Computed values

When LaYMg$_{4}$Cd$_{2}$ in No. 123 is calculated with vdW-DF-cx (remark: doubtful: it includes the strain energy of another functional's geometry), the mixing energy relative to LaYCd$_{6}$ and LaYMg$_{6}$ in the P4/mmm structure is 23.84 meV atom⁻¹.